First-principles data

At the r²SCAN level, Li<sub>8</sub>Pr<sub>7</sub>Ge<sub>10</sub> (space group Cmmm, #65) shows an E above hull of 0.0 meV atom⁻¹, a density of states at the Fermi level of 0.14 per eV per atom, a band-structure Sommerfeld coefficient γ<sub>band</sub> of 8.2 mJ/(mol K²) and a volumetric mass density of 5.63 g/cm³.